{"compound": "ordered LaTe0.5S0.5", "space_group": "R-3m", "method": "DFT-r2SCAN", "remark": "doubtful", "phonon-limited resistivity at 300 K [μΩ cm]": 53}
{"compound": "MgIrCu2", "space_group": "P4/mmm", "method": "DFT-r2SCAN", "phonon-limited resistivity at 300 K [μΩ cm]": 9}
{"compound": "LaAuAl3", "space_group": "I4mm", "method": "PBEsol + SOC", "phonon-limited resistivity at 300 K [μΩ cm]": 15}
{"compound": "In2Te", "space_group": "P-3m1", "method": "DFT-r2SCAN", "phonon-limited resistivity at 300 K [μΩ cm]": 33}
{"compound": "Fe6AlGe", "space_group": "P4/mmm", "method": "DFT-PBEsol", "phonon-limited resistivity at 300 K [μΩ cm]": 18}
{"compound": "Hf6NiSb2", "space_group": "P-62m", "method": "PBEsol + SOC", "phonon-limited resistivity at 300 K [μΩ cm]": 46}
{"compound": "LaAu3In4", "space_group": "P4/mmm", "method": "DFT-r2SCAN", "phonon-limited resistivity at 300 K [μΩ cm]": 21}
{"compound": "BaCd4La", "space_group": "F-43m", "system": "on the lattice of BaMg4La", "method": "DFT-r2SCAN", "phonon-limited resistivity at 300 K [μΩ cm]": 67}
{"compound": "CaCo2P2", "space_group": "I4/mmm", "method": "DFT-PBEsol", "phonon-limited resistivity at 300 K [μΩ cm]": 20}
{"compound": "HgSb2", "space_group": "P-3m1", "method": "PBEsol + SOC", "phonon-limited resistivity at 300 K [μΩ cm]": 23}
{"compound": "LaHfAs2", "space_group": "R-3m", "method": "DFT-PBEsol", "phonon-limited resistivity at 300 K [μΩ cm]": 21}
{"compound": "A15 Nb3Ir", "method": "PBEsol + SOC", "phonon-limited resistivity at 300 K [μΩ cm]": 52}
{"compound": "TaVB4", "space_group": "Immm", "method": "DFT-r2SCAN", "phonon-limited resistivity at 300 K [μΩ cm]": 15}
{"compound": "ZrNi2In", "space_group": "P63/mmc", "method": "DFT-PBEsol", "phonon-limited resistivity at 300 K [μΩ cm]": 19}
{"compound": "LaAg2Zn3", "space_group": "P6/mmm", "method": "DFT-r2SCAN", "phonon-limited resistivity at 300 K [μΩ cm]": 25}
{"compound": "Ta2WGeSi5", "space_group": "C2", "method": "DFT-PBEsol", "phonon-limited resistivity at 300 K [μΩ cm]": 36}